DFT (r2SCAN) run on Sc5RuGa2 [Pbam] finished: Ga NQCC (absolute value) = 33.5 MHz, highest nuclear quadrupole resonance frequency of gallium = 16.7 MHz
DFT (r2SCAN) run on KBeAs [Pnma] finished: Be NQCC (absolute value) = 1.07 MHz, highest nuclear quadrupole resonance frequency of beryllium = 0.541 MHz, Vzz(As) = 3.75 ×10²¹ V/m², EFG asymmetry (As) = 0.64, As NQCC (absolute value) = 28.2 MHz, highest nuclear quadrupole resonance frequency of arsenic = 15.1 MHz